r2SCAN+U run on Co2MgO3 (space group C2/m, No. 12) finished: magnetization M = 0.50 Bohr magnetons per atom
PBE run on GdIr2 (space group P63/mmc) finished: magnetization M = 2.34 Bohr magnetons per atom [experimental value: GdIr2 (MgCu2 type, Fd-3m): saturation moment per atom 2.3 μB (0 K)]
PBEsol run on Pd2Mg3Ca (space group P6/mmm, No. 191) finished: magnetization M = 0.00 Bohr magnetons per atom
r2SCAN run on AgBaPS4 (space group I-4, No. 82) finished: magnetization M = 0.00 Bohr magnetons per atom
r2SCAN run on CaCl2O4 (space group C2/m, No. 12) finished: magnetization M = 0.00 Bohr magnetons per atom
PBE run on Si7C (space group I-42m, No. 121) finished: magnetization M = 0.00 Bohr magnetons per atom
r2SCAN run on TlAcSe2 (space group P63/mmc) finished: magnetization M = 0.00 Bohr magnetons per atom
r2SCAN run on Li5GeN3 (space group Imm2, No. 44) finished: magnetization M = 0.00 Bohr magnetons per atom
PBEsol run on Co3Si (space group P63/mmc) finished: magnetization M = 0.00 Bohr magnetons per atom
r2SCAN run on ReMn2O6 (space group P42/mnm, No. 136) (remark: the magnetic order is undecided) finished: magnetization M = 1.00 Bohr magnetons per atom
r2SCAN run on Al2K2Sb2O7 (space group P-3m1, No. 164) finished: magnetization M = 0.00 Bohr magnetons per atom
r2SCAN+rVV10 run on MnBi2Te4 (space group R-3m, No. 166) finished: magnetization M = 0.00 Bohr magnetons per atom
PBE run on CrSeCl (space group Pmmn, No. 59) finished: magnetization M = 1.00 Bohr magnetons per atom
r2SCAN run on GaCu2Sr2 (space group C2/c, No. 15) finished: magnetization M = 0.00 Bohr magnetons per atom
PBE run on CrCsS2 (space group R-3m, No. 166) finished: magnetization M = 0.75 Bohr magnetons per atom
r2SCAN run on USi2B2 (space group P4/mmm, No. 123) finished: magnetization M = 0.00 Bohr magnetons per atom